DFT results

BaHSeBr (P63mc) was studied in N12, where its cell volume V equals 246.7 Å³, its number of atoms in the cell equals 8 and its volume per atom equals 30.84 Å³. Sr2LaHfO6 (C2/m) was studied in DFT-PBEsol, where its cell volume V (20 atoms) equals 307.6 Å³. BaFe6O10 (F23) was studied in r2SCAN+U, where its cell volume (Z = 8) equals 2115 Å³. Within DFT-r2SCAN, NaHSe (sodium hydroselenide) (Cc) is found to have a conventional cell volume of 299.0 Å³, a number of formula units Z of 4 and a volume per atom of 24.92 Å³.